1. interstitial oxygen at the interface of Si0.75Ge0.25 grown on (001)-oriented silicon, impurity sheet density 1.69×10¹⁴ cm⁻²: HSE06 (remark: the alloy is an ordered stand-in; a nearly equal site gives another shift) impurity energy at the interface relative to the Si interior -0.05 eV, segregation energy from bulk Si0.75Ge0.25 0.02 eV, dopant energy difference (Si0.75Ge0.25 interior minus Si interior) -0.07 eV, band offset shift (Si0.75Ge0.25 − Si) 0.08 eV
2. substitutional In on Ge or Si sites at the Ge/Si(110) interface, impurity sheet density 1.59×10¹⁴ cm⁻²: r2SCAN impurity energy at the interface relative to the Si interior -0.40 eV, impurity energy at the interface relative to the Ge interior 0.04 eV, impurity energy in bulk germanium relative to bulk silicon -0.45 eV
3. interfacial Li interstitial in the graded model of SiO2 on Si(001), impurity sheet density 1.69×10¹⁴ cm⁻²: r2SCAN (remark: a lone dopant may differ; an idealized interface; this method failed its lab check) impurity energy at the interface relative to the Si interior -1.10 eV
4. Zn substituting for Al or Ga at the Al0.5Ga0.5As/GaAs(001) interface, impurity sheet density 1.56×10¹⁴ cm⁻²: HSE06 segregation energy from bulk GaAs 0.03 eV, segregation energy from bulk Al0.5Ga0.5As -0.12 eV, energy change on moving the impurity from the interior of GaAs to the interior of Al0.5Ga0.5As 0.15 eV